Within DFT-r2SCAN, anti-CdI2-type Ti2O is found to have a permittivity at 633 nm (ε1) of 1.4 and a permittivity at 633 nm (ε2) of 19.
Sc3AgAu2 [P4/mmm] was studied in DFT-r2SCAN, where its elastic constant (C11) equals 142 GPa, its elastic constant (C12) equals 89.4 GPa, its elastic constant (C13) equals 88.7 GPa, its elastic constant (C33) equals 138 GPa, its elastic constant (C44) equals 52.8 GPa and its elastic constant (C66) equals 53.1 GPa.
CsVN2 [Fd-3m] (at 600 K) was studied in DFT-r2SCAN, where its median free path (heat carriers) equals 2.2 nm, its median speed (heat carriers) equals 5.0 km/s and its median lifetime (heat carriers) equals 0.39 ps.
Na2S5(110) grown on BiInO3(100) was studied in r2SCAN+rVV10 with HSE06 band edges, where its valence offset (film less substrate) equals 0.97 eV.
Within DFT-PBEsol, Ag4Sc [I4/m] is found to have a phonon-limited resistivity at 300 K of 8.9 μΩ cm.
Within r2SCAN + SOC, conduction electrons in Hf2TiNi4Sb4 [I-42m] (remark: The undoped crystal's own electrons and holes change the coefficient by 10 μV/K or more up to 10¹⁸ per cm³ at 600 K and up to 10¹⁹ at 900 K, and the second set's often at heavier doping and lower temperature too. Those values hang on the gap, and on giving electrons and holes the same relaxation time. HSE06 gives these bands a gap of 0.73 eV) is found to have a highest power factor over relaxation time (with a coefficient of at least 100 microvolt per K, 300 K) of 16 ×10¹⁰ W/(m K² s).
Within r2SCAN + SOC, LaPdAs [P63/mmc] (remark: The undoped crystal's own electrons and holes change the coefficient by 10 μV/K or more up to 10²⁰ per cm³ at 300 K, up to 10²⁰ at 600 K and up to 10²⁰ at 900 K, and the second set's often at heavier doping and lower temperature too. Those values, of which some even have their sign reversed, hang on the overlap, and on giving electrons and holes the same relaxation time. r2SCAN can close a real gap. HSE06 gives these bands no gap) is found to have a undoped Seebeck coefficient with scattering by density of states (300 K) of 87 μV/K, a undoped Seebeck coefficient with scattering by density of states (600 K) of 85 μV/K and a undoped Seebeck coefficient with scattering by density of states (900 K) of 68 μV/K.
Within DFT-r2SCAN, Sr2PtH4 [I4/mmm] is found to have a static dielectric constant of 14.4.
Within r2SCAN+U, CuMg30NiO32 [P4/mmm] is found to have a magnetisation of 0.020 T.
Within HSE06 + SOC, conduction electrons in SrSnTa2O7 [I-4m2] is found to have a Seebeck coefficient at 600 K (doping 1e+18 per cm³) of -547 μV/K, a Seebeck coefficient at 600 K (doping 1e+19 per cm³) of -350 μV/K, a Seebeck coefficient at 600 K (doping 1e+20 per cm³) of -164 μV/K and a Seebeck coefficient at 600 K (doping 1e+21 per cm³) of -36 μV/K.
Within DFT-r2SCAN, Y3MnIr8 [R3m] is found to have a volume of 17.4 Å³ per atom.
La3BS6 [Cmc2_1] (at 600 kelvin) was studied in DFT-r2SCAN, where its frequency below which heat is carried in 100 nm grains (50%) equals 39 cm-1 and its frequency below which heat is carried in 100 nm grains (90%) equals 146 cm-1.
Within r2SCAN+D3(BJ), Sc2Si4O11 [P-1] ([100] axis strained uniaxially by +0.8%) is found to have a volume of 14.3 Å³ per atom.
A V_Si⁰ center in Y8SiTe3Se3 [R-3m] (Si-rich growth conditions) was studied in r2SCAN+rVV10, where its unrelaxed formation energy equals 3.94 eV.
PdPt2Ag6 [C2/m] was studied in DFT-r2SCAN, where its plasma frequency equals 5.18 eV, its rms Fermi velocity equals 7.09 ×10⁵ m/s, its resistivity times mean free path equals 14.5 ×10⁻¹⁶ Ω m², its lowest plasma frequency equals 4.73 eV, its highest plasma frequency equals 5.83 eV and its resistivity times mean free path along best axis equals 13.1 ×10⁻¹⁶ Ω m².
Within MACE-MPA-0 (machine-learned potential), Ta6V2CrCo3 [Immm] is found to have a volume of 14.8 Å³ per atom.